DFT results

CaZnW2O8 (I-4)
functional: r2SCAN
conventional cell volume: 287.4 Å³
number of atoms in the cell: 24

Ga2NAs (R3m)
functional: CHGNet 0.3.0 (machine-learned potential)
volume of the unit cell (hexagonal axes, Z = 3): 208.3 Å³

CdTiN2 (R-3m)
functional: PBEsol
conventional cell volume (hexagonal axes): 133.9 Å³
number of atoms in the cell: 12

IrGe (P63mc)
functional: PBEsol
unit cell volume (4 atoms): 82.12 Å³

AuVS2 (R-3m)
functional: WC
cell volume V (hexagonal axes, Z = 3): 196.6 Å³
volume per atom: 16.39 Å³

K2SiAs2 (Ibam)
functional: PBE
unit-cell volume: 609.6 Å³
number of formula units Z: 4
volume per atom: 30.48 Å³

ZnTi2La (P4mm)
functional: PET-OMat-S (machine-learned potential)
volume of the unit cell: 84.08 Å³
number of formula units Z: 1

GaIn2As3 (P3m1)
functional: PET-OMat-S (machine-learned potential)
conventional cell volume: 166.5 Å³
number of atoms in the cell: 6

SnGeSeS (R3m)
functional: HSE06+D3
conventional cell volume (hexagonal axes): 288.5 Å³
number of formula units Z: 3
volume per atom: 24.04 Å³

Al3AsSb2 (P3m1)
functional: PET-OMat-S (machine-learned potential)
conventional cell volume: 335.1 Å³
number of formula units Z: 2
volume per atom: 27.93 Å³

Zn4HgS2Se3 (R3m)
functional: r2SCAN
cell volume (hexagonal axes, 30 atoms): 680.4 Å³

V2O5 (Cmcm)
functional: CHGNet 0.3.0+D3(BJ) (machine-learned potential)
unit cell volume: 389.3 Å³
number of formula units Z: 4

AlIn4As5 (R3m)
functional: r2SCANh
unit-cell volume (hexagonal axes): 812.7 Å³
number of formula units Z: 3

CrTiSb (P-62m)
functional: PBE
cell volume (Z = 3): 159.2 Å³

In4AsSb3 (R3m)
functional: PBEsol
cell volume V (hexagonal axes, 24 atoms): 792.4 Å³

CuCl2 (Pca2_1)
functional: r2SCAN+rVV10
unit cell volume: 245.6 Å³
number of formula units Z: 4

Ga4AuAg3Te8 (P1)
functional: r2SCAN+rVV10
unit cell volume (16 atoms): 479.8 Å³

NiVSi (Imma)
functional: HISS
unit cell volume (Z = 4): 136.0 Å³

V (Fd-3m)
functional: PBEsol
cell volume V (24 atoms): 319.6 Å³

Ta2O5 (I4/mmm)
functional: PBE
cell volume V (Z = 2): 269.6 Å³
volume per atom: 19.26 Å³

face-centered cubic Al
functional: LDA
conventional cell volume: 63.48 Å³
number of atoms in the cell: 4

BeHg3Te2S2 (Cmm2)
functional: PBEsol
cell volume V (16 atoms): 420.6 Å³
volume per atom: 26.29 Å³

ReB2C (C2/m)
functional: r2SCAN
unit cell volume (Z = 6): 218.6 Å³

Nb5Si3 (P6_3/mcm)
functional: PBE
volume of the unit cell: 261.3 Å³
number of formula units Z: 2